Task: estimate the DFT (r2SCAN) result for trigonal Sr10O(PO4)6 [P3].
Answer: unit cell volume 597.4 Å³ and number of formula units Z 1

Task: estimate the DFT-PBEsol result for cubic Pb2FeBiO6 [Fm-3m] (remark: doubtful).
Answer: unit cell volume (40 atoms) 538.7 Å³

Q: What does HSEsol give for SnGeS4 [Cmmm]?
A: The unit cell volume is 251.2 Å³, the number of formula units Z is 2 and the volume per atom is 20.93 Å³.

Q: What does r²SCAN+rVV10 give for orthorhombic HgCd2S3 [Cmc21]?
A: The unit cell volume is 605.5 Å³ and the number of formula units Z is 4.

Task: estimate the r²SCAN+rVV10 result for CoPd3 [P63/mmc].
Answer: unit cell volume (Z = 2) 111.8 Å³ and volume per atom 13.98 Å³

Q: What does GFN1-xTB (tight binding) give for BN [Fm-3m]?
A: The unit cell volume is 43.69 Å³, the number of formula units Z is 4 and the volume per atom is 5.462 Å³.

Task: estimate the DFT-PBEsol result for Ag4SeTe [Pc].
Answer: unit cell volume 248.0 Å³ and number of atoms in the cell 12

Q: What does DFT (r2SCAN) give for cubic UOs3 [Pm-3m]?
A: The unit cell volume (Z = 1) is 64.24 Å³ and the volume per atom is 16.06 Å³.

Task: estimate the PET-OMat-S (machine-learned potential) result for monoclinic RbKSe5 [Cm].
Answer: unit cell volume (14 atoms) 441.9 Å³

Task: estimate the DFT (r2SCAN) result for MgCdSSe [Pmn21].
Answer: unit cell volume 205.1 Å³ and number of formula units Z 2

Task: estimate the PET-MAD-S 1.6 (machine-learned potential) result for orthorhombic CuAlNBr [I212121].
Answer: unit cell volume (16 atoms) 261.1 Å³

Q: What does hybrid DFT (HSE06) give for hexagonal Zr2GaN [P63/mmc]?
A: The unit cell volume (Z = 2) is 127.9 Å³ and the volume per atom is 15.99 Å³.

Task: estimate the r²SCAN+rVV10 result for tetragonal Lu2O2Se [I4/mmm].
Answer: unit cell volume 163.4 Å³ and number of atoms in the cell 10

Task: estimate the MACE-MPA-0 (machine-learned potential) result for monoclinic AlGa3Se3S2 [Cm].
Answer: unit cell volume (Z = 2) 391.6 Å³

Task: estimate the DFT (r2SCAN) result for rhombohedral CoNi2Al4 [R-3m].
Answer: unit cell volume (hexagonal axes, 21 atoms) 269.1 Å³ and volume per atom 12.82 Å³

Task: estimate the SevenNet-l3i5 (machine-learned potential) result for Cu2HgGeS2Te2 [C2].
Answer: unit cell volume (16 atoms) 394.1 Å³ and volume per atom 24.63 Å³

Task: estimate the BEEF-vdW result for orthorhombic Y2ZrTaAs2 [Immm].
Answer: unit cell volume 257.3 Å³ and number of atoms in the cell 12

Q: What does DFT (r2SCAN) give for tetragonal LaCu4Ag2 [I4/mmm]?
A: The unit cell volume is 232.4 Å³ and the number of atoms in the cell is 14.

Task: estimate the LAK result for cubic Ti4C [Pm-3m].
Answer: unit cell volume 77.66 Å³ and number of atoms in the cell 5

Q: What does DFT-PBEsol give for cubic HfAl2 [Fd-3m]?
A: The unit cell volume is 408.5 Å³ and the number of formula units Z is 8.

Q: What does r²SCAN+U give for monoclinic Na2NiFe2O5 [C2/m]?
A: The unit cell volume (Z = 2) is 203.0 Å³ and the volume per atom is 10.15 Å³.

Q: What does DFT-PBEsol give for orthorhombic WMoGeSi3 [Amm2]?
A: The unit cell volume is 164.4 Å³ and the number of formula units Z is 2.

Q: What does DFT-PBEsol give for BaAuGe2 [R-3m]?
A: The unit cell volume (hexagonal axes, 12 atoms) is 288.0 Å³ and the volume per atom is 24.00 Å³.

Task: estimate the PET-OMat-S (machine-learned potential) result for AgAu3In8 [P422].
Answer: unit cell volume (12 atoms) 280.6 Å³

Q: What does DFT-PBEsol give for monoclinic Ti5O [C2/c]?
A: The unit cell volume (Z = 4) is 347.2 Å³.

Q: What does DFT (r2SCAN) give for tetragonal Zr4Ta4C7 [I4/mmm]?
A: The unit cell volume (Z = 2) is 381.9 Å³.

Task: estimate the DFT (r2SCAN) result for monoclinic Zn2InGaO5 [Cm].
Answer: unit cell volume 1270 Å³, number of formula units Z 12 and volume per atom 11.76 Å³

Q: What does DFT (r2SCAN) give for cubic CoS [F-43m]?
A: The unit cell volume (8 atoms) is 141.8 Å³.

Task: estimate the GFN1-xTB (tight binding) result for monoclinic Sn2PbGeSi8 [Cm].
Answer: unit cell volume 602.2 Å³ and number of formula units Z 2

Q: What does DFT (r2SCAN) give for tetragonal Cr3Ru [P4/mmm] (remark: doubtful)?
A: The unit cell volume (Z = 1) is 51.67 Å³.

Q: What does r²SCAN+D3(BJ) give for Y2Cu2In [Immm]?
A: The unit cell volume is 207.1 Å³ and the number of formula units Z is 2.

Q: What does SevenNet-0 (machine-learned potential) give for tetragonal Zr3Fe2Cu [P4/mmm]?
A: The unit cell volume (Z = 1) is 99.63 Å³ and the volume per atom is 16.61 Å³.